Computed values

Q: What does DFT (r2SCAN) give for Al7Ho2KC7 (P-6m2)?
A: The unit cell volume is 224.7 Å³, the number of formula units Z is 1 and the volume per atom is 13.22 Å³.

Task: estimate the PBEsol+D3 result for wurtzite ZnS (P63mc).
Answer: unit cell volume (4 atoms) 74.80 Å³

Q: What does PET-OMAD-S (machine-learned potential) give for Nb7BaO9 (P4/mmm)?
A: The unit cell volume is 215.9 Å³, the number of formula units Z is 1 and the volume per atom is 12.70 Å³.

Q: What does DFT (PBEsol) give for GaY3N4 (P-4m2)?
A: The unit cell volume (Z = 1) is 128.3 Å³ and the volume per atom is 16.04 Å³.

Q: What does PET-OMat-S (machine-learned potential) give for WHf2N3 (Immm)?
A: The unit cell volume (12 atoms) is 134.3 Å³.

Task: estimate the DFT (r2SCAN) result for Na4TlNiO3 (P4/mmm).
Answer: unit cell volume (9 atoms) 138.1 Å³

Q: What does DFT (r2SCAN) give for scheelite-type barium molybdate(VI)?
A: The unit cell volume is 402.2 Å³ and the number of formula units Z is 4.

Task: estimate the r²SCAN+U result for monoclinic WO2 (P21/c).
Answer: unit cell volume (12 atoms) 137.0 Å³

Q: What does MACE-MPA-0 (machine-learned potential) give for GaAuSb (P4/nmm)?
A: The unit cell volume is 146.0 Å³ and the number of atoms in the cell is 6.

Q: What does DFT (PBEsol) give for WC-type niobium(III) nitride?
A: The unit cell volume (2 atoms) is 21.31 Å³.

Task: estimate the r²SCAN+D3(BJ) result for Y2CBr2 (R-3m).
Answer: unit cell volume (hexagonal axes, Z = 3) 354.7 Å³

Q: What does DFT (PBEsol) give for Ag6ZnGa5 (C2/m)?
A: The unit cell volume is 393.3 Å³, the number of atoms in the cell is 24 and the volume per atom is 16.39 Å³.

Task: estimate the DFT-LDA result for In5Sb3Te3 (Pmm2).
Answer: unit cell volume 380.7 Å³, number of atoms in the cell 11 and volume per atom 34.61 Å³

Task: estimate the DFT (PBEsol) result for LiReSbBi (I4/mmm).
Answer: unit cell volume (16 atoms) 341.6 Å³

Task: estimate the DFT (PBEsol) result for Al3Ga2P2N3 (R3m).
Answer: unit cell volume (hexagonal axes, Z = 3) 428.1 Å³

Q: What does WC give for Al2AsSb (P3m1)?
A: The unit cell volume is 316.7 Å³ and the number of atoms in the cell is 12.

Task: estimate the DFT (r2SCAN) result for SnNiSe (Pca21).
Answer: unit cell volume (12 atoms) 222.7 Å³

Q: What does DFT (r2SCAN) give for KCuSiC (P4mm)?
A: The unit cell volume is 112.2 Å³, the number of atoms in the cell is 4 and the volume per atom is 28.06 Å³.

Task: estimate the DFT (PBEsol) result for InGa3PBi3 (Amm2).
Answer: unit cell volume 478.4 Å³, number of formula units Z 2 and volume per atom 29.90 Å³

Task: estimate the DFT (PBEsol) result for AuInSb2 (P3m1).
Answer: unit cell volume (4 atoms) 124.1 Å³ and volume per atom 31.04 Å³

Task: estimate the r²SCAN+rVV10 result for ScSbTe3 (R3m).
Answer: unit cell volume (hexagonal axes) 467.4 Å³, number of atoms in the cell 15 and volume per atom 31.16 Å³

Task: estimate the DFT (r2SCAN) result for Ni2PtCoSi4 (Pm).
Answer: unit cell volume (Z = 1) 100.7 Å³

Task: estimate the r²SCAN+rVV10 result for YBi2O4Cl (P4/mmm).
Answer: unit cell volume (Z = 1) 131.4 Å³

Task: estimate the DFT (PBEsol) result for ordered Ba0.5Sr0.5Hf0.5Zr0.5O3 (F-43m).
Answer: unit cell volume 569.4 Å³ and number of atoms in the cell 40

Q: What does DFT (PBEsol) give for TiZnH6 (R-3m)?
A: The unit cell volume (hexagonal axes) is 150.2 Å³, the number of formula units Z is 3 and the volume per atom is 6.260 Å³.

Task: estimate the DFT (r2SCAN) result for CsC8P (C2/m).
Answer: unit cell volume (40 atoms) 722.8 Å³

Q: What does DFT (PBEsol) give for AgLi2PSe2S2 (Fmm2)?
A: The unit cell volume is 668.3 Å³ and the number of atoms in the cell is 32.

Q: What does PET-OMAD-S (machine-learned potential) give for ordered GeZr0.5Ti0.5O4 (Cmm2)?
A: The unit cell volume is 250.9 Å³ and the number of atoms in the cell is 24.

Q: What does DFT (r2SCAN) give for TaTi3C (C2/m)?
A: The unit cell volume is 302.6 Å³ and the number of formula units Z is 4.

Task: estimate the DFT (PBE) result for In2Ni3Au2 (Cm).
Answer: unit cell volume 237.2 Å³ and number of atoms in the cell 14

Q: What does DFT (r2SCAN) give for Ni4ZrMg3 (P4/mmm)?
A: The unit cell volume (8 atoms) is 117.4 Å³.

Q: What does DFT (PBEsol) give for ordered GaSb0.75As0.25 (R3m)?
A: The unit cell volume (hexagonal axes, 24 atoms) is 649.7 Å³ and the volume per atom is 27.07 Å³.